| formula | space group | case | method | remark | result | experiment |
|---|---|---|---|---|---|---|
| YMn4P2 | P42/mnm | - | r2SCAN | metallic, and in good metals electrons carry most of the heat | B/G ratio 1.12; longitudinal speed of sound 5.64 km s⁻¹; transverse acoustic velocity 3.60 km s⁻¹; mean acoustic wave velocity 3.96 km s⁻¹; θD 483 K; minimum lattice thermal conductivity 1.2 W/(m K) | - |
| KZn4(BO3)3 | P2/c | r2SCAN-optimized structure | G0W0 from r²SCAN | - | calculated energy band gap 5.91 eV | - |
| WSeS | P-6m2 | - | r²SCAN+SOC | The undoped crystal's own electrons and holes change the coefficient by 10 μV/K or more up to 10¹⁸ per cm³ at 600 K and up to 10¹⁹ at 900 K, and the second set's often at heavier doping and lower temperature too. Those values hang on the gap, and on giving electrons and holes the same relaxation time. r2SCAN usually makes a gap too narrow. HSE06 gives these bands a gap of 0.98 eV | intrinsic a-axis conductivity per unit relaxation time (σa/τ) at T = 600 K 0.011 ×10¹⁸ per Ω m s; intrinsic a-axis conductivity per unit relaxation time (σa/τ) at T = 900 K 0.18 ×10¹⁸ per Ω m s; ratio of c-axis electrical conductivity to relaxation time at 600 K without doping 0.00054 ×10¹⁸ per Ω m s; ratio of c-axis electrical conductivity to relaxation time at 900 K without doping 0.015 ×10¹⁸ per Ω m s | - |
| RuB | P-6m2 | (10-10) surface, ending in Ru over B | r2SCAN | - | work function 4.69 eV | - |
| monoclinic SrNb2O6 | - | - | r2SCAN | - | total (electronic + ionic) dielectric constant 32.0 | static permittivity = 20.1 (ceramic, at 6.5 GHz) |
| CaFe2I6 | C2/m | - | r²SCAN+rVV10 | - | atomic volume 34.7 Å³/atom | - |
| Sc3PtSi3 | C2/m | - | r2SCAN | - | interband contribution to ε2 at 3 eV 13; interband contribution to ε2 at 5 eV 11 | - |
| TlMnCrCl6 | P312 | - | r²SCAN+U+rVV10 | - | mean Mn spin magnetic moment including the spin polarization it induces 5 Bohr magnetons; mean Cr spin magnetic moment including the spin polarization it induces 3 Bohr magnetons | - |